Formula  Symmetry  System  Method  Result
TiFe2Zn  P4/mmm  on the lattice of TiFe2Cd  PBEsol+DMFT  electronic specific heat coefficient 67.16 mJ/(mol K²)
L21 TiNi₂In  -  -  PET-OMAD-S (machine-learned potential)  softest optical mode frequency at q = 0 (negative if unstable) 123.7 1/cm; orientation-averaged linear thermal expansion coefficient αL(300 K) 14.58 ppm/K; overall Grueneisen parameter (T = 300 K) 2.387; CP(T = 300 K) 97.52 J/(mol K); entropy at 298.15 K 141.36 J/(mol K)